- Y₃Os [Pnma, orthorhombic], osmium-189 Mössbauer spectra: r2SCAN isomer shift against a source of ¹⁸⁹Ir (Os) -2.23 mm/s
- Li4GdOsO6 [C2], 189Os Mössbauer spectrum: r2SCAN isomer shift against a source of ¹⁸⁹Ir (Os) -0.08 mm/s
- NaNd₂OsO₆ [P2₁/c, monoclinic], osmium-189 Mössbauer spectra: r2SCAN isomer shift against a source of ¹⁸⁹Ir (Os) -0.18 mm/s
- Rb₂OsF₆ [P3̄m1, trigonal], osmium-189 Mössbauer spectra: r2SCAN isomer shift against a source of ¹⁸⁹Ir (Os) 1.45 mm/s